Calculated properties

Crystal	Space group	Case	Functional	Remark	Result
Ba₄GeP	#123	-	r2SCAN	-	lattice parameter a 5.558 Å; length of lattice vector c 7.837 Å
BrCsHORb	#8	-	SevenNet-l3i5 (machine-learned potential)	-	atomic volume 31.2 Å3/atom
Mg3IrO5	C2/m	-	r2SCAN	-	maximum atomic magnetic moment μ_max 0.51 Bohr magnetons; saturation magnetization 0.00 T; min(E_non-FM) − EFM -6 meV per magnetic atom
Ba2Ni3CuSi2	P3m1	-	r2SCAN	-	Ba 5d partial density of states at the Fermi level per eV per Ba atom 0.56; Ni 3d partial density of states at the Fermi level per eV per Ni atom 0.66; Cu 3d partial density of states at the Fermi level per eV per Cu atom 0.12; Si 3p partial density of states at the Fermi level per eV per Si atom 0.47
Ba₂O₅Sc₂	#123	P = 3 GPa	PBEsol	-	atomic volume 15.1 Å3/atom
InMnSe₅Sn₂	#36	-	r2SCAN+rVV10	-	mean Mn Bader volume 12.7 Å^3; mean In Bader volume 19.2 Å^3; mean Sn Bader volume 25.9 Å^3; mean Se Bader volume 30.8 Å^3
AgHfKSeTe₂	#11	missing Se atom, in the growth regime where the defect forms most readily	r2SCAN+rVV10 with HSE06 band edges	-	defect formation energy of the +2 charge state for EF at the valence band edge 1.74 eV
Ba3Ta2O8	R-3m	holes	HSE06+SOC	-	thermopower at 600 K for a doping level of 1e+18 cm⁻³ 834 μV/K; thermopower at 600 K for a doping level of 1e+19 cm⁻³ 636 μV/K; thermopower at 600 K for a doping level of 1e+20 cm⁻³ 438 μV/K; thermopower at 600 K for a doping level of 1e+21 cm⁻³ 239 μV/K
ordered Cs₁.₅Rb₀.₅CoBr₄	#164	-	r2SCAN+U+rVV10	-	E_form -1.44 eV/atom
palladium disulfide (PdS₂)	#12	-	r2SCAN+SOC	The undoped crystal's own electrons and holes change the coefficient by 10 μV/K or more up to 10¹⁹ per cm³ at 300 K, up to 10²⁰ at 600 K and up to 10²⁰ at 900 K, and the second set's often at heavier doping and lower temperature too. Those values, of which some even have their sign reversed, hang on the gap, and on giving electrons and holes the same relaxation time. r2SCAN usually makes a gap too narrow. HSE06 gives these bands a gap of 0.84 eV	thermoelectric power of the undoped crystal at 300 K -96 μV/K; thermoelectric power of the undoped crystal at 600 K -71 μV/K; thermoelectric power of the undoped crystal at 900 K -68 μV/K
InCm₂SbO₇	#74	-	r2SCAN	-	mean In Bader volume 11.9 Å^3; Bader basin volume averaged over Cm sites 17.1 Å^3; mean Sb Bader volume 9.1 Å^3; mean O Bader volume 13.5 Å^3
half-Heusler HfPdSn	#216	interstitial Hf (Hfᵢ) diffusion, path: the easiest	r2SCAN on a learned potential's paths	-	migration energy 2.37 eV
BaCuFSe	#129	p-type carriers	r2SCAN+SOC	-	thermopower at 300 K for a doping level of 1e+18 cm⁻³ 571 μV/K; thermopower at 300 K for a doping level of 1e+19 cm⁻³ 374 μV/K; thermopower at 300 K for a doping level of 1e+20 cm⁻³ 191 μV/K; thermopower at 300 K for a doping level of 1e+21 cm⁻³ 61 μV/K
GeLaPt	#109	-	r2SCAN	-	ρa(300 K) 120 uOhm cm; resistivity parallel to c at 300 K 130 uOhm cm
Pd12Zn3In	P4/mmm	-	r2SCAN	-	Fermi-level density of states 0.95 per eV per atom
Hg3S2Se	R3m	-	r2SCAN	-	atomic volume 27.2 Å3/atom
BeS₅Zn₄	#119	native S interstitial	r2SCAN with HSE06 band edges	-	(-1/-2) thermodynamic transition level above the valence band edge 3.26 eV; (-1/-2) thermodynamic transition level below the conduction band edge 0.50 eV
O₆RhSr₃Zn	#167	-	r2SCAN	-	per-atom electron population of the occupied Zn(3d) states 9.9; EF-referenced center of mass of the occupied Zn 3d partial DOS -5.70 eV; per-atom electron population of the occupied Rh(4d) states 7.0; EF-referenced center of mass of the occupied Rh 4d partial DOS -3.32 eV; per-atom electron population of the occupied O(2p) states 5.2; EF-referenced center of mass of the occupied O 2p partial DOS -2.95 eV
INiO₆Sr	#5	-	r2SCAN	-	magnetic transition temperature (MFA) 9.8 K; Weiss temperature 9.8 K; spin-wave bandwidth 9.6 meV; spin-wave stiffness 6.5 meV Å²; exchange stiffness constant 0.02 pJ/m
CaSiN2	Pbca	N on Si's site, site 8c at 0.23 0.52 0.81, in the growth that favours it most	r2SCAN with HSE06 band edges	further charges may be stable	formation energy (EF = Eg/2) 7.01 eV
MnIn2Se2S2	R3m	-	r2SCAN+rVV10	-	G 14.3 GPa; Young's modulus E 39.3 GPa; Poisson ratio (ν) 0.37; volumetric mass density 4.90 g/cc; K 48.7 GPa; AU 0.97
Nb2NiTe4	P-3m1	-	r2SCAN+rVV10	-	layer exfoliation energy 23.8 meV/Å²; non-dispersion part of the exfoliation energy 4.01 meV/Å²
Bi₂CoRhZr₂	#6	-	r2SCAN	-	electron effective mass m* along a direction tilted 3° from the reciprocal axis a* 1.1 m_e; electron effective mass along the b axis 1.7 m_e; effective mass mn* for electrons 3° away from the c axis 2.7 m_e
NpO₆PaRb₂	#123	-	r2SCAN	-	energy above the ground-state hull 44 meV per atom; atomisation energy per atom 6.06 eV/atom; volumetric mass density 7.45 g/cc; heat of formation with spin-orbit effects included -3.148 eV/atom